In2Ga4O9 in P-3c1; r²SCAN+rVV10, from the elastic constants; vL (polycrystal) 6.94 km s⁻¹; S-wave velocity VS of the polycrystalline aggregate 3.54 km s⁻¹; elastic Debye temperature 536 K